Simulation summary

We ran r²SCAN+rVV10 on Y₈SiBi₃Te₄ (R3̄m) and found that its reflectance (λ = 450 nm) is 32 %, its reflectance (λ = 550 nm) is 36 %, its reflectance (λ = 633 nm) is 35 % and its reflectance (λ = 650 nm) is 34 %.